1. AuCaGeY (F-43m): PET-OMAD-S (machine-learned potential) volume of the unit cell (Z = 4) 358.1 Å³
2. Ag₂Ba₂SeTe₂ (C2/m): HSE06 unit-cell volume (Z = 2) 490.3 Å³